[r2SCAN meta-GGA] MoY3B7 (Cmcm): compression modulus = 172 GPa
[HSE06 hybrid DFT] Au2Zr2C (R-3m): compression modulus = 139 GPa